formula	symmetry	functional	bulk modulus B [GPa]
CaCo₂GeP	I4mm, no. 107	r2SCAN meta-GGA	100